Computed values

At the r²SCAN+U, scaled to measurement level, MgBeF4 (space group I41/amd) shows an Eem(Mn²⁺) from r²SCAN+U of 2.37 eV.
At the r²SCAN+U, scaled to measurement level, PbSb2O6-type calcium metaantimonate shows an Eem(Mn²⁺) from r²SCAN+U of 2.49 eV.
According to r²SCAN+U, scaled to measurement, Lu2Mg2Ga2HfGeO12 (space group Ibca) (ion: Mn2+) has an Eem(Mn²⁺) from r²SCAN+U of 2.02 eV.
According to r²SCAN+U, scaled to measurement, ordered Mg0.2Zn0.8Se (space group Pmn21) (ion: Mn2+) has an Eem(Mn²⁺) from r²SCAN+U of 1.74 eV.
At the r²SCAN+U, scaled to measurement level, calcite (calcium carbonate) shows an Eem(Mn²⁺) from r²SCAN+U of 2.00 eV.